r²SCAN run on Ba2O4V (#139) finished: largest local spin magnetic moment μ_spin = 0.847 μ_B